compound; symmetry; system; method; remark; CBM depth below vacuum [eV]
Ag₂MgF₈(010) slab; P2₁/c; terminated by F over half a layer of F, AgF, half a layer of F and Mg, from the bulk band edges; r2SCAN; -; 7.93
Sr₃CaMn₂O₈(110) slab; P4mm; terminated by half a layer of O over Sr₃CaMn₂O₄, from the bulk band edges; HSE06; -; 4.23
Cu₂SiTe₃(021) slab; Cc; terminated by half a layer of Te over Cu, Te and Si, from the bulk band edges; r2SCAN+rVV10; -; 4.07
GaV₂O₅(001) slab; C2/c; terminated by half a layer of V over O, from the bulk band edges; r2SCAN+U; -; 4.14
rhombohedral LaFeO3; R-3c; (10-11) surface, ending in half a plane of LaO over O, from the bulk band edges; HSE06; -; 1.71
Y₂O₂BrI; P4mm; atomically thin sheet, number of layers: 1; HSE06+D3; doubtful; 2.28
BaSrSi(001) slab; Pnma; terminated by Ba over Si, from the bulk band edges; HSE06; -; 1.70
BiSnBS₄(101̄) slab; P2₁; terminated by SnS over 2 S, from the bulk band edges; HSE06; -; 3.44
GeSbTe₃; R3̄; atomically thin sheet, 2-layer; r2SCAN+D3(BJ); -; 4.19
In2Te2S; Imm2; (010) surface, ending in InTe over S, from the bulk band edges; r2SCAN+rVV10; -; 4.58
ScWO₄(010) slab; Cmmm; terminated by O over ScWO₂, from the bulk band edges; r2SCAN+U; -; 4.51
La₃VO₆(110) slab; Cmc2₁; terminated by O over La, O and V, from the bulk band edges; r2SCAN+U; -; 1.06
Tl₂Au₂P₂Se₆(100) slab; C2/m; terminated by Se over Tl, from the bulk band edges; r2SCAN+rVV10; -; 4.06
ordered Mg₀.₂₅Zn₀.₇₅S(010) slab; Cm; film thickness 9.6 Å; HSE06; -; 3.03
Li₄SrAs₂(112̄0) slab; R3̄m; film thickness 4.4 Å; LDA; -; 2.56
K2Li2ThS4; C2/m; (010) surface, 8.2 Å film; HISS; -; 2.50